Computed values

At the r2SCAN+rVV10 level, HgInTeI in P3m1 shows a field gradient Vzz (I) of -3.48 ×10²¹ V/m², a field gradient's asymmetry (I) of 0.00, a quadrupole coupling size (I) of 57.8 MHz and a highest NQR line (I) of 17.3 MHz.

According to DFT (r2SCAN), Ir₃RuZr₄ in I4/mmm has a field gradient Vzz (Zr) of 3.67 ×10²¹ V/m², a field gradient's asymmetry (Zr) of 0.64, a quadrupole coupling size (Zr) of 15.6 MHz, a highest NQR line (Zr) of 4.39 MHz and a field gradient's asymmetry (Ru) of 0.00.

At the DFT (r2SCAN) level, Zn₆MgY₅ in Immm shows a field gradient Vzz (Mg) of -0.40 ×10²¹ V/m², a field gradient's asymmetry (Mg) of 0.49, a quadrupole coupling size (Mg) of 1.91 MHz and a highest NQR line (Mg) of 0.548 MHz.

According to DFT (r2SCAN), Ni₁₂MnSi₃ in P4/mmm has a field gradient Vzz (Mn) of 0.58 ×10²¹ V/m², a field gradient's asymmetry (Mn) of 0.00, a quadrupole coupling size (Mn) of 4.62 MHz and a highest NQR line (Mn) of 1.38 MHz.

At the DFT (r2SCAN) level, MoBa₂O₅ in Pna2₁ shows a field gradient Vzz (Mo) of 17.8 ×10²¹ V/m², a field gradient's asymmetry (Mo) of 0.04, a quadrupole coupling size (Mo) of 9.46 MHz and a highest NQR line (Mo) of 2.84 MHz.

At the DFT (r2SCAN) level, TaMo2Fe9 in R-3m shows a field gradient Vzz (Ta) of 22.0 ×10²¹ V/m², a field gradient's asymmetry (Ta) of 0.00, a quadrupole coupling size (Ta) of 1686 MHz, a highest NQR line (Ta) of 361 MHz, a field gradient Vzz (Mo) of 3.71 ×10²¹ V/m² and a field gradient's asymmetry (Mo) of 0.00.

According to DFT (r2SCAN), Sc₄GeN₂S in P6̄m2 has a field gradient Vzz (Ge) of -23.7 ×10²¹ V/m², a field gradient's asymmetry (Ge) of 0.00, a quadrupole coupling size (Ge) of 112 MHz, a highest NQR line (Ge) of 18.7 MHz, a field gradient Vzz (N) of 0.14 ×10²¹ V/m² and a field gradient's asymmetry (N) of 0.00.

At the DFT (r2SCAN) level, SnVLa in P4/nmm shows a field gradient Vzz (La) of 3.62 ×10²¹ V/m², a field gradient's asymmetry (La) of 0.00, a quadrupole coupling size (La) of 18.0 MHz, a highest NQR line (La) of 3.87 MHz, a field gradient Vzz (V) of -1.75 ×10²¹ V/m² and a field gradient's asymmetry (V) of 0.00.

At the DFT (r2SCAN) level, Zn₂K₃HF₆ in I4/mmm shows a field gradient Vzz (Zn) of -4.90 ×10²¹ V/m², a field gradient's asymmetry (Zn) of 0.00, a quadrupole coupling size (Zn) of 14.4 MHz, a highest NQR line (Zn) of 4.33 MHz, a field gradient Vzz (H) of 0.99 ×10²¹ V/m² and a field gradient's asymmetry (H) of 0.00.

According to DFT (r2SCAN), Ca₂NF in Fd3̄m has a field gradient Vzz (Ca) of 2.81 ×10²¹ V/m², a field gradient's asymmetry (Ca) of 0.00, a quadrupole coupling size (Ca) of 2.78 MHz, a highest NQR line (Ca) of 0.595 MHz, a field gradient Vzz (N) of -1.10 ×10²¹ V/m² and a field gradient's asymmetry (N) of 0.00.

At the DFT (r2SCAN) level, IrCo₈S₈ in Fm3̄m shows a field gradient Vzz (Co) of -3.24 ×10²¹ V/m², a field gradient's asymmetry (Co) of 0.14, a quadrupole coupling size (Co) of 32.9 MHz and a highest NQR line (Co) of 7.03 MHz.

At the DFT (r2SCAN) level, In₄CoSr in Pmma shows a field gradient Vzz (Sr) of -3.22 ×10²¹ V/m², a field gradient's asymmetry (Sr) of 0.91, a quadrupole coupling size (Sr) of 23.7 MHz, a highest NQR line (Sr) of 3.68 MHz, a field gradient Vzz (Co) of 1.20 ×10²¹ V/m² and a field gradient's asymmetry (Co) of 0.39.

At the DFT (r2SCAN) level, Fe₅Mg in F4̄3m shows a field gradient Vzz (Mg) of 0.00 ×10²¹ V/m².

At the DFT (r2SCAN) level, Ga₃Pd₄Mg in R3 shows a field gradient Vzz (Mg) of -1.11 ×10²¹ V/m², a field gradient's asymmetry (Mg) of 0.00, a quadrupole coupling size (Mg) of 5.33 MHz, a highest NQR line (Mg) of 1.60 MHz, a field gradient Vzz (Ga) of -5.61 ×10²¹ V/m² and a field gradient's asymmetry (Ga) of 0.39.

According to r2SCAN+rVV10, C₁₄H₁₂N₂O₁₀Zn in P2₁/c has a field gradient Vzz (N) of -7.49 ×10²¹ V/m², a field gradient's asymmetry (N) of 0.16, a quadrupole coupling size (N) of 3.70 MHz, a highest NQR line (N) of 2.92 MHz, a field gradient Vzz (Zn) of -7.03 ×10²¹ V/m² and a field gradient's asymmetry (Zn) of 0.39.

At the DFT (r2SCAN) level, IrScY in P6̄2m shows a field gradient Vzz (Y) of 2.85 ×10²¹ V/m², a field gradient's asymmetry (Y) of 0.76, a field gradient Vzz (Sc) of -1.58 ×10²¹ V/m², a field gradient's asymmetry (Sc) of 0.46, a quadrupole coupling size (Sc) of 8.40 MHz and a highest NQR line (Sc) of 1.76 MHz.

At the DFT (r2SCAN) level, Cu₂Pd₇ in P3̄1m shows a field gradient Vzz (Cu) of -0.39 ×10²¹ V/m², a field gradient's asymmetry (Cu) of 0.00, a quadrupole coupling size (Cu) of 2.06 MHz and a highest NQR line (Cu) of 1.03 MHz.

According to DFT (r2SCAN), Bi₂MoTi₆ in P6̄2m has a field gradient Vzz (Mo) of 6.37 ×10²¹ V/m², a field gradient's asymmetry (Mo) of 0.00, a quadrupole coupling size (Mo) of 3.39 MHz, a highest NQR line (Mo) of 1.02 MHz, a field gradient Vzz (Bi) of 15.1 ×10²¹ V/m² and a field gradient's asymmetry (Bi) of 0.00.

According to DFT (r2SCAN), Ga₂CrU in P2₁/m has a field gradient Vzz (Cr) of 5.76 ×10²¹ V/m², a field gradient's asymmetry (Cr) of 0.15, a quadrupole coupling size (Cr) of 20.9 MHz, a highest NQR line (Cr) of 10.5 MHz, a field gradient Vzz (Ga) of -3.67 ×10²¹ V/m² and a field gradient's asymmetry (Ga) of 0.62.

According to r2SCAN+rVV10, Cs3AuTe in P21/m has a field gradient Vzz (Te) of 4.58 ×10²¹ V/m² and a field gradient's asymmetry (Te) of 0.91.

According to r2SCAN+rVV10, Bi2Te2S in P21/m has a field gradient Vzz (S) of -6.19 ×10²¹ V/m², a field gradient's asymmetry (S) of 0.40, a quadrupole coupling size (S) of 10.4 MHz and a highest NQR line (S) of 5.33 MHz.

According to DFT (r2SCAN), CoHf₂Si₂ in C2/m has a field gradient Vzz (Co) of 4.57 ×10²¹ V/m², a field gradient's asymmetry (Co) of 0.54, a quadrupole coupling size (Co) of 46.4 MHz and a highest NQR line (Co) of 9.65 MHz.

At the DFT (r2SCAN) level, NiFe₄W in F4̄3m shows a field gradient Vzz (W) of 0.00 ×10²¹ V/m², a field gradient Vzz (Fe) of -6.58 ×10²¹ V/m², a field gradient's asymmetry (Fe) of 0.00 and a field gradient Vzz (Ni) of 0.00 ×10²¹ V/m².

According to DFT (r2SCAN), ZrPbS₃ in Pnma has a field gradient Vzz (Pb) of 19.4 ×10²¹ V/m², a field gradient's asymmetry (Pb) of 0.80, a field gradient Vzz (Zr) of -2.31 ×10²¹ V/m², a field gradient's asymmetry (Zr) of 0.64, a quadrupole coupling size (Zr) of 9.84 MHz and a highest NQR line (Zr) of 2.76 MHz.